First-principles data

Within r2SCAN meta-GGA, MgCu5Al7 [Imm2] is found to have a nearest-neighbour Cu–Al distance of 2.48 Å, a distance between nearest copper atoms of 2.50 Å, a distance between nearest aluminum atoms of 2.63 Å and a nearest-neighbour Mg–Al distance of 2.91 Å.
Within r2SCAN meta-GGA, weberite Naples yellow [Ima2] is found to have a nearest-neighbour Sb–O distance of 1.93 Å and a nearest-neighbour Pb–O distance of 2.39 Å.
Within r2SCAN+rVV10, orthorhombic cesium rubidium gold oxide CsRbAu<sub>2</sub>O<sub>2</sub> [Amm2] is found to have a nearest-neighbour Au–O distance of 2.02 Å, a nearest-neighbour Cs–O distance of 2.89 Å and a nearest-neighbour Rb–O distance of 2.89 Å.
Within r2SCAN meta-GGA, tetragonal lutetium hafnium hydride LuHfH<sub>4</sub> [P4/mmm] is found to have a nearest-neighbour Hf–H distance of 2.04 Å and a nearest-neighbour Lu–H distance of 2.14 Å.
Within r2SCAN meta-GGA, monoclinic Sc<sub>4</sub>CoIr intermetallic [C2/c] is found to have a nearest-neighbour Sc–Co distance of 2.60 Å and a nearest-neighbour Sc–Ir distance of 2.70 Å.
Within r2SCAN meta-GGA, tetragonal Ag<sub>2</sub>EuBaTe<sub>2</sub>F<sub>2</sub> [P4mm] is found to have a nearest-neighbour Eu–F distance of 2.55 Å, a nearest-neighbour Ba–F distance of 2.66 Å and a nearest-neighbour Ag–Te distance of 2.89 Å.
Within r2SCAN meta-GGA, triclinic lanthanum manganese nitride La<sub>2</sub>MnN<sub>3</sub> [P1] is found to have a nearest-neighbour Mn–N distance of 1.80 Å and a nearest-neighbour La–N distance of 2.41 Å.
cubic BaZn intermetallic [Pm-3m] was studied in r2SCAN meta-GGA, where its nearest-neighbour Ba–Zn distance equals 3.53 Å.